Simulation summary

zinc metasilicate (space group Pnma, no. 62)
functional: rigid-ion Morse (force field)
volume of the conventional unit cell: 171.2 Å³
number of formula units Z: 4
volume per atom: 8.562 Å³

Mg₁₄PbCaTe₁₆ (space group P4̄m2, no. 115)
functional: DFT-r2SCAN
volume of the conventional unit cell (Z = 1): 1125 Å³
volume per atom: 35.17 Å³

YLaSi2O7 (space group C2)
functional: DFT-PBE
volume of the conventional unit cell (Z = 2): 309.0 Å³
volume per atom: 14.04 Å³

Ni₃PdSi₄ (space group Amm2, no. 38)
functional: DFT-PBEsol
volume of the conventional unit cell (16 atoms): 192.1 Å³

Ru₁₉Yb₅P₁₂ (space group P6̄2m, no. 189)
functional: DFT-r2SCAN
volume of the conventional unit cell: 529.2 Å³
number of formula units Z: 1

Hf₄BeSr₂₃O₃₂ (space group Cmmm, no. 65)
functional: DFT-r2SCAN
volume of the conventional unit cell: 2060 Å³
number of formula units Z: 2

K₃SbSe₃ (space group P2₁3, no. 198)
functional: r2SCAN+rVV10
volume of the conventional unit cell (28 atoms): 915.9 Å³

CaLa2PtN (space group P4/mmm)
functional: DFT-PBEsol
volume of the conventional unit cell: 113.7 Å³
number of atoms in the cell: 5

GdLu3O6 (space group R3)
functional: DFT-PBE
volume of the conventional unit cell (hexagonal axes, 30 atoms): 429.3 Å³

SnSc (space group I4₁/amd, no. 141)
functional: DFT-r2SCAN
volume of the conventional unit cell (8 atoms): 181.3 Å³

MoNiLiCl₆ (space group P222₁, no. 17)
functional: r2SCAN+U+rVV10
volume of the conventional unit cell: 392.8 Å³
number of atoms in the cell: 18

Rb2MgI4 (space group I4/mmm)
functional: r2SCAN+rVV10
volume of the conventional unit cell: 597.5 Å³
number of formula units Z: 2
volume per atom: 42.68 Å³

Al₄SnFe₇ (space group P3̄m1, no. 164)
functional: DFT-r2SCAN
remark: doubtful
volume of the conventional unit cell: 157.7 Å³
number of atoms in the cell: 12

AlInN₂ (space group Pmm2, no. 25)
functional: MS1
volume of the conventional unit cell (12 atoms): 154.7 Å³
volume per atom: 12.89 Å³

ZrTa3C4 (space group Pmmm)
functional: DFT-PBEsol
volume of the conventional unit cell: 90.71 Å³
number of atoms in the cell: 8

Al₃ScN₄ (space group Cc, no. 9)
functional: PET-OMAD-S (machine-learned potential)
volume of the conventional unit cell (32 atoms): 361.6 Å³

TiEu₂O₅ (space group P2₁/m, no. 11)
functional: DFT-r2SCAN
volume of the conventional unit cell: 224.5 Å³
number of formula units Z: 2

Sc₃YAs₄ (space group Cmmm, no. 65)
functional: DFT-r2SCAN
volume of the conventional unit cell (Z = 2): 345.3 Å³

chalcopyrite ZnSnP2 (space group I-42d)
functional: DFT-PBEsol
volume of the conventional unit cell (Z = 4): 356.9 Å³
volume per atom: 22.31 Å³

InZn₂AgS₄ (space group I4̄2m, no. 121)
functional: r2SCAN+D3(BJ)
volume of the conventional unit cell (Z = 2): 345.3 Å³
volume per atom: 21.58 Å³

ZnCu₂Sr₂O₂Se₂ (space group I4/mmm, no. 139)
functional: PET-MAD-S 1.6+D3(BJ) (machine-learned potential)
volume of the conventional unit cell (18 atoms): 296.3 Å³
volume per atom: 16.46 Å³

Tl2ZnS4 (space group P21/m)
functional: r2SCAN+rVV10
volume of the conventional unit cell (14 atoms): 335.7 Å³

SnCuO₂ (space group P4mm, no. 99)
functional: DFT (LDA)
volume of the conventional unit cell (Z = 1): 59.06 Å³
volume per atom: 14.77 Å³

Cd₃LiTlO₄ (space group Cm, no. 8)
functional: DFT-PBEsol
volume of the conventional unit cell: 269.6 Å³
number of formula units Z: 2
volume per atom: 14.98 Å³

Al₂GaBN₄ (space group I4̄, no. 82)
functional: DFT-r2SCAN
volume of the conventional unit cell (16 atoms): 150.0 Å³

TiSrO (space group P1̄, no. 2)
functional: DFT-r2SCAN
volume of the conventional unit cell (Z = 26): 1353 Å³

Ga₂PBi (space group I4̄2d, no. 122)
functional: PET-MAD-S 1.6 (machine-learned potential)
volume of the conventional unit cell (Z = 4): 405.7 Å³

Sc2Ti2O5Se2 (space group I4/mmm)
functional: DFT-HSE06
volume of the conventional unit cell: 347.4 Å³
number of atoms in the cell: 22

InGeO₃ (space group P3̄1m, no. 162)
functional: WC
volume of the conventional unit cell (Z = 2): 149.0 Å³

PtNi₃ (space group Fm3̄m, no. 225)
functional: DFT-PBE
volume of the conventional unit cell: 197.2 Å³
number of formula units Z: 4
volume per atom: 12.32 Å³

La₆P₄SeS (space group C2/m, no. 12)
functional: DFT-HSE06
volume of the conventional unit cell: 655.6 Å³
number of formula units Z: 2

CdSe (space group Fm-3m)
functional: SCAN
volume of the conventional unit cell (8 atoms): 182.5 Å³